DFT results

compound  symmetry  method  remark  unit cell volume (Z = 1) [Å³]  volume per atom [Å³]
Cd5FeY  P4/mmm, #123  r2SCAN  not the ground state  157.1  22.44